Simulation summary

DFT (r2SCAN) gives ScZn3 (P63/mmc) an average QTAIM charge of Sc of 1.48 e and an average QTAIM charge of Zn of -0.49 e.

DFT (r2SCAN) gives Pt5GeSb (P4/mmm) an average QTAIM charge of Pt of -0.35 e, an average QTAIM charge of Ge of 0.78 e and an average QTAIM charge of Sb of 0.99 e.

DFT (r2SCAN) predicts that Li3Y3ZrO8 (C222) has an average QTAIM charge of Li of 0.90 e, an average QTAIM charge of Y of 2.20 e, an average QTAIM charge of Zr of 2.64 e and an average QTAIM charge of O of -1.49 e.

r2SCAN+rVV10 gives SrLa2Te3 (P-3m1) an average QTAIM charge of Sr of 1.45 e, an average QTAIM charge of La of 1.51 e and an average QTAIM charge of Te of -1.49 e.

r2SCAN+rVV10 gives Fr2Hg3Sn2S8 (P-1) an average QTAIM charge of Fr of 0.85 e, an average QTAIM charge of Hg of 0.53 e, an average QTAIM charge of Sn of 1.58 e and an average QTAIM charge of S of -0.81 e.

DFT (r2SCAN) predicts that PaOsPO (P4/nmm) has an average QTAIM charge of Pa of 2.32 e, an average QTAIM charge of Os of -0.44 e, an average QTAIM charge of P of -0.56 e and an average QTAIM charge of O of -1.32 e.

DFT (r2SCAN) predicts that Ti4CrPd3 (P4/mmm) has an average QTAIM charge of Ti of 1.21 e, an average QTAIM charge of Cr of -0.97 e and an average QTAIM charge of Pd of -1.29 e.

DFT (r2SCAN) gives PrPm5N6 (C2/m) an average QTAIM charge of Pr of 1.84 e, an average QTAIM charge of Pm of 1.85 e and an average QTAIM charge of N of -1.85 e.

r2SCAN+U gives LaCuZnFeO6 (Pc) an average QTAIM charge of La of 2.18 e, an average QTAIM charge of Cu of 1.26 e, an average QTAIM charge of Zn of 1.37 e, an average QTAIM charge of Fe of 1.93 e and an average QTAIM charge of O of -1.12 e.

DFT (r2SCAN) predicts that SrPd2P2 (P4/mmm) has an average QTAIM charge of Sr of 1.42 e, an average QTAIM charge of Pd of -0.20 e and an average QTAIM charge of P of -0.51 e.

DFT (r2SCAN) gives La3Ir2Si4 (C2/m) an average QTAIM charge of La of 1.57 e, an average QTAIM charge of Ir of -2.01 e and an average QTAIM charge of Si of -0.17 e.

r2SCAN+rVV10 predicts that Pb7SBr12 (R-3) has an average QTAIM charge of Pb of 1.17 e, an average QTAIM charge of S of -1.08 e and an average QTAIM charge of Br of -0.59 e.